| crystal | symmetry | theory | total magnetization from a noncollinear calculation [μB per formula unit] |
|---|---|---|---|
| Ca$_{2}$MnV$_{3}$O$_{6}$ | C2/m | r²SCAN, by a search for non-collinear orders | 0.30 |